formula & space group & functional & result \\
\hline
Sn$_{3}$Ga$_{4}$In$_{2}$ & C2/m & DFT-r2SCAN & In 5s electron count per atom (filled states) 1.3; centre of gravity of the occupied In 5s states with respect to the Fermi energy -4.75 eV; In 5p electron count per atom (filled states) 1.7; centre of gravity of the occupied In 5p states with respect to the Fermi energy -3.77 eV; Ga 4s electron count per atom (filled states) 1.2; centre of gravity of the occupied Ga 4s states with respect to the Fermi energy -5.89 eV \\
Y5Co2Pd & I4/mcm & DFT-r2SCAN & Y 4d electron count per atom (filled states) 2.1; centre of gravity of the occupied Y 4d states with respect to the Fermi energy -1.72 eV; Co 3d electron count per atom (filled states) 7.9; centre of gravity of the occupied Co 3d states with respect to the Fermi energy -1.92 eV; Pd 4d electron count per atom (filled states) 9.3; centre of gravity of the occupied Pd 4d states with respect to the Fermi energy -3.40 eV \\